substitutional Pd on the W site at the WSi₂(110)/Si(111) interface, 0.49×10¹⁴ per cm² | DFT (r2SCAN) (remark: another sort of site lies lower; an idealized interface; this method failed its lab check) | Δφ_Bn, doped minus clean interface: -0.03 eV
C_Si at the NiSi(212)/Si(001) interface, 0.56×10¹⁴ per cm² | DFT (r2SCAN) (remark: another sort of site lies lower; an idealized interface; this method failed its lab check) | Δφ_Bn, doped minus clean interface: -0.01 eV
H as an interstitial at the interface of Mo(110) on 4H-SiC(0001), 1.22×10¹⁴ per cm² | DFT (r2SCAN) (remark: a lone dopant may differ; an idealized interface; this method failed its lab check on Si and Ge) | Δφ_Bn, doped minus clean interface: 0.02 eV
S substituting for Si at the C49-TiSi₂(021)/Si(110) interface, 0.6×10¹⁴ per cm² | DFT (r2SCAN) (remark: another sort of site lies lower; an idealized interface; this method failed its lab check) | Δφ_Bn, doped minus clean interface: 0.00 eV